LiVMo2Se6 (P63/mcm), temperature: 300 | r2SCAN | lattice thermal conductivity along c at 300 K by the Boltzmann equation in r2SCAN: 0.65 W/(m K)
theta-Al2O3 (C2/m, no. 12), temperature: 300 | r2SCAN | lattice thermal conductivity along c at 300 K by the Boltzmann equation in r2SCAN: 35.00 W/(m K) [expt.: Al2O3 (sapphire, R-3c): thermal conductivity = 40 W/(m K) (single crystal, along c, 298 K)]
KAsS2 (C2/c, no. 15), temperature: 300 | r2SCAN+rVV10 | lattice thermal conductivity along c at 300 K by the Boltzmann equation in r2SCAN: 0.41 W/(m K)
2H-WSeS, temperature: 300 | r2SCAN+rVV10 | lattice thermal conductivity along c at 300 K by the Boltzmann equation in r2SCAN: 3.24 W/(m K) | rise in the lattice thermal conductivity in r2SCAN with dispersion forces at 300 K with one isotope of each element: 7.7 %
HgCdTe2 (R3m) | r2SCAN | lattice thermal conductivity along c at 300 K by the Boltzmann equation in r2SCAN: 1.25 W/(m K)
Sn2ZrO6 (Cmmm, no. 65), temperature: 300 | r2SCAN | lattice thermal conductivity along c at 300 K by the Boltzmann equation in r2SCAN: 33.38 W/(m K)
PtI2 (Pnnm, no. 58), temperature: 300 | r2SCAN+rVV10 | lattice thermal conductivity along c at 300 K by the Boltzmann equation in r2SCAN: 5.61 W/(m K)
ordered AgInTe1.5Se0.5 (C2, no. 5), temperature: 300 | r2SCAN | lattice thermal conductivity along c at 300 K by the Boltzmann equation in r2SCAN: 1.52 W/(m K)
ordered Rb0.5Na0.5SnSb (P3m1, no. 156), temperature: 300 | r2SCAN+rVV10 | lattice thermal conductivity along c at 300 K by the Boltzmann equation in r2SCAN: 0.75 W/(m K)
HfRu2Si (Fm-3m, no. 225), temperature: 300 | r2SCAN | lattice thermal conductivity along c at 300 K by the Boltzmann equation in r2SCAN: 16.18 W/(m K)
BeZnSeS (R3m, no. 160), temperature: 300 | r2SCAN+rVV10 | lattice thermal conductivity along c at 300 K by the Boltzmann equation in r2SCAN: 26.77 W/(m K) | rise in the lattice thermal conductivity in r2SCAN with dispersion forces at 300 K with one isotope of each element: 10.8 %